Simulation summary

Ir3Ga2Al [P4/mmm] was studied in r2SCAN, where its elastic constant (C11) equals 347 GPa, its elastic constant (C12) equals 199 GPa, its elastic constant (C13) equals 202 GPa, its elastic constant (C33) equals 335 GPa, its elastic constant (C44) equals 90.1 GPa and its elastic constant (C66) equals 98.8 GPa. Within r2SCAN+U, rhombohedral V3MoO6 [R3, No. 146] is found to have an electron mass (in the ab plane) of 4.4 m_e and an electron mass (along c) of 6.4 m_e. Within HSE06, monoclinic Tl2SrMgF6 [C2/m, No. 12] is found to have a theoretical least direct gap of 5.46 eV, a theoretical band gap with spin-orbit coupling of 5.23 eV and a theoretical least direct gap with spin-orbit coupling of 5.24 eV. Within r2SCAN, orthorhombic Cd2Sc2O5 [Imma, No. 74] is found to have a theoretical band gap of 1.80 eV. Within r2SCAN+U, monoclinic RbWO(P2O7) [P2_1/c, No. 14] (at T = 300 K) is found to have a lattice thermal conductivity within one 100 nm grain (b) of 0.78 W/(m K). Within r2SCAN + spin-orbit coupling, conduction electrons in orthorhombic K2PtTe2 [Immm, No. 71] (remark: The undoped crystal's own electrons and holes change the coefficient by 10 μV/K or more up to 10¹⁸ per cm³ at 900 K, and the second set's often at heavier doping and lower temperature too. Those values hang on the gap, and on giving electrons and holes the same relaxation time. r2SCAN usually makes a gap too narrow. HSE06 gives these bands a gap of 1.39 eV) is found to have a Seebeck coefficient at 600 K (doping 1e+18 per cm³) of -646 μV/K, a Seebeck coefficient at 600 K (doping 1e+19 per cm³) of -448 μV/K, a Seebeck coefficient at 600 K (doping 1e+20 per cm³) of -250 μV/K and a Seebeck coefficient at 600 K (doping 1e+21 per cm³) of -70 μV/K. Within r2SCAN, hexagonal PrPt5 [P6/mmm, No. 191] is found to have a width of hyperbolic range of 0.00 eV and a mean interband ε2 from 800 to 2500 nm of 42. Within r2SCAN, Au4Zn2AlSn [R-3m] is found to have an electrons per atom (filled shells, Sn 5s) of 1.8, a band centre from the Fermi level (filled shells, Sn 5s) of -6.90 eV, an electrons per atom (filled shells, Sn 5p) of 2.9 and a band centre from the Fermi level (filled shells, Sn 5p) of -3.38 eV. Within r2SCAN+rVV10, monoclinic C15H13N3O4 [P2_1, No. 4] is found to have an electrons per atom (filled shells, N 2p) of 2.9 and a band centre from the valence band top (filled shells, N 2p) of -5.96 eV. tetragonal CuAuAl2Te4 [I-4, No. 82] was studied in r2SCAN+rVV10 and r2SCAN, where its strongest Raman line equals 136 cm-1, its strongest Raman line percent of area equals 48, its strongest Raman line efficiency equals 3600 ×10⁻⁹ per cm per sr, its total Raman efficiency equals 7500 ×10⁻⁹ per cm per sr and its mean electronic permittivity equals 9.37. rhombohedral LaFeCo2 [R-3m, No. 166] was studied in r2SCAN, where its shear modulus equals 21.0 GPa, its Young's modulus equals 58.2 GPa, its Poisson ratio equals 0.39, its density equals 7.06 g/cm³, its hydrostatic bulk modulus equals 85.0 GPa and its universal anisotropy index equals 4.0. Within r2SCAN, orthorhombic Cu3VSe2S2 [Cmm2, No. 35] (at T = 300 K) is found to have a frequency below which heat is carried (50%) of 43 cm-1 and a frequency below which heat is carried (90%) of 72 cm-1.